Within r2SCAN+rVV10, Ga1 In3 S6 (I41/amd, No. 141) is found to have a net magnetic moment of 0.00 μB per formula unit.
MoVPt2Se8 (P2) was studied in rev-vdW-DF2 (remark: another spin order may be lower), where its net magnetic moment equals 0.63 μB per formula unit.
Fe5 Ni1 Pd1 Pt3 (P4mm, No. 99) was studied in DFT-HSE06 (remark: another spin order may be lower), where its net magnetic moment equals 18.18 μB per formula unit.
Within DFT-r2SCAN, La2 Na2 O12 Ta1 V3 (C2, No. 5) is found to have a net magnetic moment of 0.00 μB per formula unit.